## Tl4TeO3 (P-1, No. 2)
r2SCAN+rVV10 results
net magnetic moment: 0.00 μB per formula unit

## In3Li (Pnma, No. 62)
DFT-r2SCAN results
net magnetic moment: 0.00 μB per formula unit

## AuCoTi2 (P4/mmm, No. 123)
DFT (LDA) results
net magnetic moment: 0.00 μB per formula unit

## NaGdF4 (P3)
DFT-PBE results
net magnetic moment: 2.33 μB per formula unit